Calculated properties

Task: estimate the DFT (r2SCAN) result for AlTi4N5 in I4/mmm.
Answer: E_form -1.8 eV atom⁻¹

Task: estimate the optB88-vdW result for rhombohedral CdMgO₄Zn₂ in R3m (remark: doubtful: it includes the strain energy of another functional's geometry).
Answer: E_form -1.8 eV atom⁻¹